Calculated properties

HfZrRh₆ (No. 123) / HISS+SOC / calculated band gap: 0.0 eV
LaAuAs(112̄0) slab (No. 156), t_film = 11.0 Å / hybrid DFT (HSE06) / calculated band gap: 0.0 eV
C₁₄H₁₈BrNO₃S (No. 2) / hybrid DFT (HSE06) / calculated band gap: 5.0 eV
C20H20Cl2N4PtS4 (P-1) / r²SCAN+rVV10 / calculated band gap: 2.3 eV
VN₂S₆ (No. 146), under biaxial strain of +2.25% in the (0001) plane, other dimensions fixed / HSE06+D3(BJ) / calculated band gap: 0.0 eV
Mn3Pd12Sn (P4/mmm) / DFT (r2SCAN) / calculated band gap: 0.0 eV
LaW2As5 (P21/c) / r²SCAN+rVV10 / calculated band gap: 0.0 eV